At the PBEsol level, Hf6O11(CO3) in P-1 shows a volume of the conventional unit cell of 480.9 Å³, a number of atoms in the cell of 42 and a volume per atom of 11.45 Å³.

According to r2SCAN, BaGeTeO6 in P312 has a unit cell volume (9 atoms) of 132.2 Å³.

At the optB88-vdW level, WMoSe4 in Pmma shows a conventional cell volume of 257.4 Å³, a number of formula units Z of 2 and a volume per atom of 21.45 Å³.

At the r2SCAN level, RbK2GaO(O2)2 in Cmc2_1 shows a unit cell volume (36 atoms) of 616.0 Å³ and a volume per atom of 17.11 Å³.

According to SevenNet-0+D3(BJ) (machine-learned potential), CdGeBr6 in R3 has a cell volume (hexagonal axes) of 736.1 Å³ and a number of atoms in the cell of 24.

At the r2SCAN level, HfPd2 intermetallic in Cmcm shows a unit cell volume (Z = 4) of 200.6 Å³.

According to r2SCAN, thallium hexafluorosilicate in Fm-3m has a unit-cell volume (Z = 4) of 601.6 Å³ and a volume per atom of 16.71 Å³.

At the r2SCAN level, magnesium scandium oxide (MgSc2O4) in Cmcm shows a volume of the conventional unit cell of 305.2 Å³ and a number of formula units Z of 4.

According to r2SCAN, calcium scandium aluminum antimonide (Ca3ScAlSb4) in Pbam has a unit cell volume (Z = 4) of 1059 Å³.

At the LAK level, yttrium nickel germanide (YNiGe3) in Cmmm shows a unit cell volume (20 atoms) of 372.2 Å³.

At the PBE level, HfNiGe2Si2 in F222 shows a cell volume V (24 atoms) of 377.1 Å³.

According to PET-OMAD-S (machine-learned potential), PdAu3 intermetallic in P6_3/mmc has a volume of the unit cell (Z = 2) of 130.3 Å³.

At the r2SCAN+rVV10 level, BiSb2Se4 in Cmcm shows a unit cell volume of 766.4 Å³ and a number of formula units Z of 4.

At the r2SCAN+D3 level, BaIrN in P4/mmm shows a unit cell volume of 63.81 Å³, a number of atoms in the cell of 3 and a volume per atom of 21.27 Å³.

According to r2SCAN, RbLaMg4As4 in C2/c has a cell volume V (Z = 4) of 1026 Å³.

According to r2SCAN, yttrium copper indium germanide (Y6Cu6In2Ge) in C2/m has a volume of the unit cell (Z = 2) of 623.3 Å³.